Simulation summary

B2 IrAl in Pm-3m by GGA-PBEsol => unit cell volume (Z = 1) 26.70 Å³
Y3In3Se2S4 in P1 by GGA-PBEsol => volume of the unit cell (12 atoms) 306.9 Å³